Calculated properties

Crystal; Symmetry; Functional; Remark; Result
strontium hydroxide; Pnma, No. 62; RPBE; it relaxed far from the starting structure; volume of the conventional unit cell (Z = 4) 300.6 Å³
pentatitanium trisilicide; P6₃/mcm, No. 193; r²SCAN; -; "volume of the conventional unit cell (16 atoms) 245.4 Å³; volume per atom 15.34 Å³"
CGe₂Si₅; R3m, No. 160; optPBE-vdW; -; "volume of the conventional unit cell (hexagonal axes) 451.9 Å³; number of atoms in the cell 24"
ε-ditungsten carbide; -; TM; -; "volume of the conventional unit cell 111.8 Å³; number of formula units Z 3"
NaBr2F; P4/mmm; PET-MAD-S 1.6+D3(BJ) (machine-learned potential); -; "volume of the conventional unit cell (4 atoms) 92.72 Å³; volume per atom 23.18 Å³"
beryllium imide; P4/nmm, No. 129; vdW-DF-cx; -; volume of the conventional unit cell (Z = 2) 43.14 Å³
CaPb₂F₆ (calcium lead fluoride); Immm, No. 71; AM05; -; volume of the conventional unit cell (Z = 2) 283.3 Å³
Sc2In2C; R-3m; PBEsol; -; "volume of the conventional unit cell (hexagonal axes) 294.6 Å³; number of formula units Z 3"
Sr₂CuO₂Br₂; I4/mmm, No. 139; r2SCAN+rVV10; -; "volume of the conventional unit cell 271.9 Å³; number of atoms in the cell 14"
Y-Pt-Cu compound Y₂Pt₂Cu; Immm, No. 71; BEEF-vdW; -; volume of the conventional unit cell (10 atoms) 206.9 Å³
TiCuB (titanium copper boride); P3̄m1, No. 164; r²SCAN; -; "volume of the conventional unit cell 69.42 Å³; number of atoms in the cell 6"
Nb₃CO₂; Amm2, No. 38; HSE06; -; "volume of the conventional unit cell 140.0 Å³; number of atoms in the cell 12; volume per atom 11.66 Å³"
K2AlCrF6; Fm-3m; r2SCAN+U; -; volume of the conventional unit cell (Z = 4) 565.6 Å³
GdLuS₃ (gadolinium lutetium sulfide); Cmcm, No. 63; r2SCAN+rVV10; -; "volume of the conventional unit cell 439.8 Å³; number of atoms in the cell 20"
La2FeGaO6; R-3; CHGNet 0.3.0 (machine-learned potential); -; "volume of the conventional unit cell (hexagonal axes) 370.0 Å³; number of formula units Z 3; volume per atom 12.33 Å³"
rock-salt silver iodide; -; SCAN; -; "volume of the conventional unit cell (8 atoms) 226.3 Å³; volume per atom 28.29 Å³"
rock-salt indium arsenide; -; HSE06; -; volume of the conventional unit cell (8 atoms) 183.0 Å³
Mg-Pd-Cu compound MgPd₂Cu; Fm3̄m, No. 225; HISS+SOC; -; volume of the conventional unit cell (Z = 4) 230.9 Å³
Ag₃HgF₇ (silver mercury fluoride); Cm, No. 8; r²SCAN; -; volume of the conventional unit cell (Z = 2) 334.4 Å³
InGaAlSb₃ (indium gallium aluminum antimonide); Pmm2, No. 25; PET-OMat-S (machine-learned potential); -; volume of the conventional unit cell (Z = 2) 386.0 Å³
MnFe2Co; P4mm; MACE-MPA-0 (machine-learned potential); -; "volume of the conventional unit cell (4 atoms) 46.80 Å³; volume per atom 11.70 Å³"
Cu-Au-Ga compound Cu₂Au₄Ga; I4/mmm, No. 139; r²SCAN; -; "volume of the conventional unit cell 230.9 Å³; number of formula units Z 2"
antiperovskite La₃AlC; -; PBEsol; -; volume of the conventional unit cell (5 atoms) 135.2 Å³
W2Ge; P-3m1; r2SCAN+rVV10; -; "volume of the conventional unit cell 47.42 Å³; number of formula units Z 1"